Simulation summary

Within r2SCAN+rVV10, KTiPSe₅ [C2/m] is found to have a CBM effective mass of 1.70 m_e.
Within r2SCAN+rVV10, C9H10N2O4 [P-1] is found to have a CBM effective mass of 16.00 m_e.
Within r²SCAN, RbGa₃ [I4̄m2] is found to have a CBM effective mass of 0.69 m_e.
AuIn₃O₆ [P1̄] was studied in r²SCAN, where its CBM effective mass equals 0.24 m_e.
NaBiSn2O6 [P4/mmm] was studied in PBEsol, where its CBM effective mass equals 0.37 m_e.
Within r2SCAN+rVV10, Cs₂RbAcCl₆ [C2/m] is found to have a CBM effective mass of 0.47 m_e.
Within r²SCAN, CaF₂ [Fm3̄m] is found to have a CBM effective mass of 0.57 m_e.
AlB₂N₃ [Cm] (1.5 GPa) was studied in LDA, where its CBM effective mass equals 0.91 m_e.